PBEsol gives InGa4Al3Sb8 (Pm) a unit-cell volume of 471.9 Å³ and a number of atoms in the cell of 16.

HSE06+D3 gives H3OI (R3m) a unit-cell volume (hexagonal axes, 15 atoms) of 260.5 Å³.

r2SCAN predicts that Ca3Ag2Ga (#65) has a unit-cell volume of 296.8 Å³, a number of atoms in the cell of 12 and a volume per atom of 24.73 Å³.

PBE0 gives AcZrNbO6 (Pna21) a unit-cell volume of 500.0 Å³ and a number of atoms in the cell of 36.

r2SCAN predicts that ZrSiC2 (#156) has a unit-cell volume of 53.46 Å³ and a number of atoms in the cell of 4.

PET-OMat-S (machine-learned potential) predicts that Pb4CdSTe4 (#166) has a unit-cell volume (hexagonal axes, 30 atoms) of 968.5 Å³.

rSCAN predicts that cubic calcium titanate (#221) has a unit-cell volume of 57.21 Å³ and a number of formula units Z of 1.

r2SCAN predicts that Cd3ZnTe4 (#215) has a unit-cell volume of 267.8 Å³, a number of formula units Z of 1 and a volume per atom of 33.47 Å³.

r2SCAN gives AgLaO2 (#194) a unit-cell volume of 128.3 Å³ and a number of formula units Z of 2.

optB86b-vdW gives Li2IrGa (F-43m) a unit-cell volume of 212.5 Å³, a number of atoms in the cell of 16 and a volume per atom of 13.28 Å³.

rev-vdW-DF2 predicts that ordered W0.5Mo0.5Te2 (#187) has a unit-cell volume of 152.6 Å³, a number of atoms in the cell of 6 and a volume per atom of 25.43 Å³.

r2SCAN gives In2GaAs3 (Cm) a unit-cell volume of 317.6 Å³, a number of formula units Z of 2 and a volume per atom of 26.47 Å³.